Computed values

## AlPt<sub>4</sub>Ni in Cmmm
DFT-r2SCAN results
ρλ product along the least favorable axis: 14.9 ×10⁻¹⁶ Ω m²
degree of spin polarization of the current: 36 %

## ZrSiC<sub>2</sub> in P6<sub>3</sub>mc
WC results
m<sub>e</sub>*: 0.46 m0